Simulation summary

formula; space group; system; functional; remark; result
Ca3Dy2O6 (calcium dysprosium oxide); C2/m; (021) surface plane; r2SCAN; -; surface energy 0.99 J/m2
YSi–AlAs(001) interface; -; -; r2SCAN; -; interface energy -0.46 J/m²
orthorhombic SnS(100) with a TiSi2(111) (Fddd) overlayer; -; -; r²SCAN+rVV10 with HSE06 band edges; this method failed a lab check: a barrier's change between two metals on one substrate; "electron barrier 0.72 eV; hole barrier 0.50 eV"
CaSnSb (calcium tin antimonide); Cmcm; -; r²SCAN+rVV10; -; states at the Fermi level 0.43 per eV per atom
Sc4GeCSb; Cmcm; -; r2SCAN; -; "unscreened plasma energy of free electrons 2.19 eV; least unscreened plasma energy over polarisations 2.10 eV; lowest plasmon 15.70 eV; sunlight absorbed by an opaque piece 56 %; daylight through a 10 nm film 30 %; width of hyperbolic range 0.00 eV"
AgCuIn2S4; I-42m; -; r2SCAN; -; "mean on site force constant (Ag) 47 N/m; mean on site force constant (Cu) 59 N/m; mean on site force constant (In) 148 N/m; mean on site force constant (S) 134 N/m"
ordered Mg0.125Zn0.875O; P3m1; O self-interstitial; HSE06; -; "transition level above valence band (+1/0) 0.25 eV; transition level below conduction band (+1/0) 2.56 eV; transition level above valence band (0/-2) 2.67 eV; transition level below conduction band (0/-2) 0.15 eV"
TlIn5S8 (thallium indium sulfide); Cm; -; r2SCAN; -; "mean Bader basin volume (Tl) 32.6 Å³; mean Bader basin volume (In) 15.9 Å³; mean Bader basin volume (S) 28.1 Å³"
ZnPtF6 (zinc platinum fluoride); R-3; In substituting for Zn; HSE06; further charges may be stable; "transition level above valence band (+1/0) 3.21 eV; transition level below conduction band (+1/0) 1.15 eV"
Ca3MgO4 (calcium magnesium oxide); Pmmm; p-type carriers; HSE06 + spin-orbit coupling; -; "highest power factor over relaxation time (300 K) 17 ×10¹⁰ W/(m K² s); highest power factor over relaxation time (600 K) 46 ×10¹⁰ W/(m K² s); highest power factor over relaxation time (900 K) 68 ×10¹⁰ W/(m K² s)"
intermetallic WPd2Pt3; Cmmm; -; r2SCAN; -; "reflectance (450 nm) 66 %; reflectance (550 nm) 68 %; reflectance (633 nm) 65 %; reflectance (650 nm) 64 %"
BaBiBSe4; C2/m; vacancy-mediated Ba self-diffusion, ion charge: 2, path: the easiest; r²SCAN+rVV10 on a learned potential's paths; -; migration barrier 0.95 eV
Nd14Cu2P6S7; P63/mmc; -; r2SCAN; -; "least plasma energy over polarisations 2.30 eV; ratio of the second-greatest to the greatest of the three principal plasma energies 1; share of sunlight that a flat surface absorbs 51 %; transmittance of daylight through a film 10 nm thick 76 %; plasmonic quality −ε1/ε2 at 633 nm 0.00; reflectance at 633 nm 7 %"
intermetallic MnCoPdGa; F-43m; -; r2SCAN; -; "site moments (Mn) 3.68 μB; site moments (Co) 1.48 μB; site moments (Pd) 0.23 μB; site moments (Ga) -0.08 μB"
WO2Cl2; Pmc21; -; r²SCAN and r²SCAN+rVV10; -; "electronic permittivity 3.50; ionic permittivity 2.98; refractive index 1.87; birefringence 0.158; reflectance below the gap 0.092; electronic polarisability 12.8 Å³ per formula unit"
Pb2ZrTiO6; P4mm; N on O's site, site 4d at 0.26 0.26 0.35; r²SCAN with HSE06 band edges; -; "unpaired electrons (charge +2) 1; unpaired electrons (charge +1) 0.00; unpaired electrons (charge -1) 0.00"
FeCo4; I4/mmm; -; r2SCAN; -; volume 11.2 Å³/atom
orthorhombic SiP2; Pbam; -; r²SCAN+rVV10; -; "highest phonon frequency 540 cm-1; mean phonon frequency 315 cm-1; Debye temperature of the mean phonon frequency 604 K; widest phonon gap 38 cm-1; zero point energy 58.6 meV/atom; isochoric specific heat at 298 K 0.672 J/(g K)"
BaTiRuP2 (barium titanium ruthenium phosphide); I-4m2; -; r2SCAN; -; "states at the Fermi level per eV per atom of its element (Ba 5d) 0.13; states at the Fermi level per eV per atom of its element (Ti 3d) 0.82; states at the Fermi level per eV per atom of its element (Ru 4d) 1.05; states at the Fermi level per eV per atom of its element (P 3p) 0.20"
Ba2Zn6Ge3 (barium zinc germanide); P-62m; -; r2SCAN; -; "unscreened plasma energy of free electrons 2.63 eV; least unscreened plasma energy over polarisations 1.76 eV; lowest plasmon 11.66 eV; interband onset 0.55 eV; sunlight absorbed by an opaque piece 49 %; daylight through a 10 nm film 15 %"
ordered Hg0.8Zn0.2S; R3m; start: HSE06, carriers: holes; G0W0@HSE06; -; "hole mass by G0W0, in the lightest direction 0.68 mₑ; hole mass by G0W0, in the heaviest direction 7.46 mₑ; assured density-of-states mass of the holes by G0W0 1.78 mₑ; complexity factor of the holes by G0W0 2.5; assured complexity factor of the holes by G0W0 2.5"
Sr2CdSi (strontium cadmium silicide); Amm2; constrained to the Sr2InSi lattice; MS2; -; "density of states within about 0.2 eV of the Fermi level 0.690 states/eV per atom; mean Fermi velocity 2.440 10⁵ m/s"
Y4NiCu3; Pm; -; r2SCAN; -; "width of hyperbolic range 0.00 eV; mean interband ε2 from 800 to 2500 nm 43"
Sb2Te; Cmcm; -; PBEsol + spin-orbit coupling; -; "resistivity rise at 300 K 0.34 % per K; resistivity at 77 K 4.7 μΩ cm; resistivity of 8nm wire along best of three axes at 300 K 27 μΩ cm; current weighted mean free path at 300 K 5.0 nm; Drude lifetime at 300 K 4.2 fs; electronic thermal conductivity by Wiedemann Franz at 300 K 34 W/(m K)"